DFT results

Calculations on AsP3 (space group R3) with DFT-PBEsol yield a cell volume (hexagonal axes, 12 atoms) of 233.1 Å³.

With DFT (r2SCAN), we obtain for BaCa3Ti4O12 (space group Im-3m) a cell volume (40 atoms) of 470.4 Å³.

Calculations on Y2TaNbO8 (space group P1) with DFT-PBEsol yield a cell volume of 140.8 Å³ and a number of formula units Z of 1.

Calculations on Sc2O3 (space group R-3c) with DFT (r2SCAN) yield a cell volume (hexagonal axes) of 350.1 Å³, a number of formula units Z of 6 and a volume per atom of 11.67 Å³.

With DFT-PBEsol, we obtain for hexagonal close-packed Sr a cell volume of 104.5 Å³, a number of atoms in the cell of 2 and a volume per atom of 52.25 Å³.

With DFT-PBEsol, we obtain for CaCuBi (space group P63/mmc) a cell volume of 144.0 Å³ and a number of atoms in the cell of 6.

Calculations on NaLaSn2O6 (space group Fm-3m) with PET-MAD-S 1.6 (machine-learned potential) yield a cell volume (Z = 4) of 522.9 Å³.

Calculations on Sc3IrAg (space group Cmcm) with DFT (r2SCAN) yield a cell volume (20 atoms) of 385.8 Å³ and a volume per atom of 19.29 Å³.

With DFT-PBEsol, we obtain for In2SeS (space group R3m) a cell volume (hexagonal axes, 12 atoms) of 286.3 Å³ and a volume per atom of 23.86 Å³.

Calculations on ScHfBTe (space group P63mc) with DFT (r2SCAN) yield a cell volume (Z = 2) of 154.7 Å³.

With DFT-PBEsol, we obtain for Ba2InNbO6 (space group P4/mmm) a cell volume of 142.4 Å³ and a number of atoms in the cell of 10.

With DFT-PBE, we obtain for LiLaMo2O8 (space group I-4) a cell volume (24 atoms) of 328.9 Å³.